Calculated properties

r2SCAN run on orthorhombic Ba3CaTe3Se (space group Amm2) finished: unit cell volume = 631.6 Å³, number of atoms in the cell = 16, volume per atom = 39.47 Å³
r2SCAN+rVV10 run on C2H8FN4O4P (space group Cc) finished: unit cell volume = 717.6 Å³, number of atoms in the cell = 80
LDA run on tetragonal Ta2VPt (space group P4/mmm) finished: unit cell volume = 61.65 Å³, number of formula units Z = 1
r2SCAN+rVV10 run on monoclinic Ba3Te2Br (space group C2/m) finished: unit cell volume (24 atoms) = 971.5 Å³, volume per atom = 40.48 Å³
PBEsol run on CeAl (space group Cmcm) finished: unit cell volume = 356.2 Å³, number of atoms in the cell = 16
MACE-MPA-0 (machine-learned potential) run on monoclinic NiCr2Te4 (space group C2/m) finished: unit cell volume = 321.8 Å³, number of atoms in the cell = 14
r2SCAN run on Cs4IF3 (space group Pm-3m) finished: unit cell volume = 316.8 Å³, number of atoms in the cell = 8, volume per atom = 39.60 Å³
PET-MAD-S 1.6 (machine-learned potential) run on NbMoN2 (space group P-3m1) finished: unit cell volume = 41.68 Å³, number of atoms in the cell = 4, volume per atom = 10.42 Å³
MACE-MPA-0 (machine-learned potential) run on tetragonal LuPb2NbO6 (space group P4/mmm) finished: unit cell volume = 146.6 Å³, number of formula units Z = 1
MACE-MPA-0 (machine-learned potential) run on rhombohedral SrTaSb2 (space group R-3m) finished: unit cell volume (hexagonal axes) = 337.1 Å³, number of atoms in the cell = 12
PBEsol run on KAlSe2 (space group I-42d) finished: unit cell volume = 447.8 Å³, number of formula units Z = 4
AM05 run on 4H-copper (space group P63/mmc) finished: unit cell volume (4 atoms) = 44.64 Å³
r2SCAN run on orthorhombic K14ZnGe16 (space group Pmn21) finished: unit cell volume = 2003 Å³, number of formula units Z = 2, volume per atom = 32.31 Å³
MACE-MPA-0 (machine-learned potential) run on CaMg2Sb2 (space group P-3m1) finished: unit cell volume (5 atoms) = 144.7 Å³
WC run on CdAu3 (space group Pm-3m) finished: unit cell volume = 70.12 Å³, number of atoms in the cell = 4, volume per atom = 17.53 Å³
r2SCAN+rVV10 run on CuAsSe2 (space group P3m1) finished: unit cell volume = 83.12 Å³, number of atoms in the cell = 4